First-principles data

Rb(H<sub>2</sub>)(SeH) (Pmc2<sub>1</sub>) | r2SCAN+rVV10 | DOS effective mass m*<sub>DOS</sub> (holes) 2.4 m_e | effective density of states in the valence band at room temperature 9.6e+19 cm⁻³ | splitting of the top two valence bands 0.19 eV
YAgBr<sub>4</sub> (C2/m) | r2SCAN+rVV10 | DOS effective mass m*<sub>DOS</sub> (holes) 1.6 m_e | effective density of states in the valence band at room temperature 5.1e+19 cm⁻³ | splitting of the top two valence bands 0.54 eV
PbHSe (P2<sub>1</sub>/c) | r2SCAN+rVV10 | DOS effective mass m*<sub>DOS</sub> (holes) 1.9 m_e | effective density of states in the valence band at room temperature 6.5e+19 cm⁻³ | splitting of the top two valence bands 0.27 eV
Cu<sub>2</sub>SnI<sub>4</sub> (C2/m) | r2SCAN+rVV10 | DOS effective mass m*<sub>DOS</sub> (holes) 1.6 m_e | effective density of states in the valence band at room temperature 5.3e+19 cm⁻³ | splitting of the top two valence bands 0.24 eV
In<sub>2</sub>SnSe<sub>3</sub> (P2<sub>1</sub>/m) | r2SCAN+rVV10 | DOS effective mass m*<sub>DOS</sub> (holes) 1.3 m_e | effective density of states in the valence band at room temperature 3.5e+19 cm⁻³ | splitting of the top two valence bands 0.43 eV
Zn(C2NF3)2(AsF6)2 (P21/c) | r2SCAN+rVV10 | DOS effective mass m*<sub>DOS</sub> (holes) 11 m_e | effective density of states in the valence band at room temperature 9.4e+20 cm⁻³ | splitting of the top two valence bands 0.00 eV
Y(OH)<sub>2</sub>Br (P2<sub>1</sub>/m) | r2SCAN+rVV10 | DOS effective mass m*<sub>DOS</sub> (holes) 2.4 m_e | effective density of states in the valence band at room temperature 9.5e+19 cm⁻³ | splitting of the top two valence bands 0.09 eV
PaGeSe3 (Pmc21) | r2SCAN+rVV10 | DOS effective mass m*<sub>DOS</sub> (holes) 2.1 m_e | effective density of states in the valence band at room temperature 7.6e+19 cm⁻³ | E(VB) − E(VB−1) in the spin channel of the valence-band maximum 0.00 eV
Ge<sub>2</sub>SiAs<sub>3</sub> (C2/m) | r2SCAN+rVV10 | DOS effective mass m*<sub>DOS</sub> (holes) 1.1 m_e | effective density of states in the valence band at room temperature 2.9e+19 cm⁻³ | splitting of the top two valence bands 0.39 eV
TaIrSe<sub>4</sub> (Pmn2<sub>1</sub>) | r2SCAN+rVV10 | DOS effective mass m*<sub>DOS</sub> (holes) 3.0 m_e | effective density of states in the valence band at room temperature 1.3e+20 cm⁻³ | splitting of the top two valence bands 0.00 eV
NaICl<sub>4</sub> (C2/c) | r2SCAN+rVV10 | DOS effective mass m*<sub>DOS</sub> (holes) 11 m_e | effective density of states in the valence band at room temperature 9.7e+20 cm⁻³ | splitting of the top two valence bands 0.00 eV
AuAlTe<sub>2</sub> (P-1) | r2SCAN+rVV10 | DOS effective mass m*<sub>DOS</sub> (holes) 1.5 m_e | effective density of states in the valence band at room temperature 4.5e+19 cm⁻³ | splitting of the top two valence bands 0.09 eV
LiLuP2S6 (C2/c) | r2SCAN+rVV10 | DOS effective mass m*<sub>DOS</sub> (holes) 5.6 m_e | effective density of states in the valence band at room temperature 3.3e+20 cm⁻³ | splitting of the top two valence bands 0.00 eV
Sc(OH)<sub>2</sub>Cl (P2<sub>1</sub>/m) | r2SCAN+rVV10 | DOS effective mass m*<sub>DOS</sub> (holes) 2.6 m_e | effective density of states in the valence band at room temperature 1e+20 cm⁻³ | splitting of the top two valence bands 0.04 eV
Bi<sub>2</sub>AlS<sub>4</sub>I (C2/m) | r2SCAN+rVV10 | DOS effective mass m*<sub>DOS</sub> (holes) 3.3 m_e | effective density of states in the valence band at room temperature 1.5e+20 cm⁻³ | splitting of the top two valence bands 0.07 eV
Mg(BF<sub>4</sub>)<sub>2</sub> (C2/m) | r2SCAN+rVV10 | DOS effective mass m*<sub>DOS</sub> (holes) 14 m_e | effective density of states in the valence band at room temperature 1.4e+21 cm⁻³ | splitting of the top two valence bands 0.03 eV